According to r2SCAN, intermetallic Fe3Pt4Ga (space group Pmmm) has a free-carrier plasma frequency of 4.76 eV, an rms Fermi velocity ⟨v_F²⟩^(1/2) of 5.20 ×10⁵ m/s, a ρ_0λ product of 14.9 ×10⁻¹⁶ Ω m², a lowest free-carrier plasma energy of 3.81 eV, an ω_p,max of 5.90 eV and a ρ × λ (best axis) of 9.83 ×10⁻¹⁶ Ω m².
According to r2SCAN, CuCaGe2O6 (space group P2_1/c) (at 600 K) has a lattice thermal conductivity of 2.0 W/m-K, an isotopically pure κ_ph of 2.0 W/m-K, a κ_L at 100 nm grain size of 1.9 W/m-K, a lattice contribution to the thermal diffusivity of 0.62 mm²/s, a volumetric heat capacity at constant volume of 3.23 MJ/(m³ K) and an anharmonic linewidth/frequency (heat-capacity-weighted, %) of 5.0.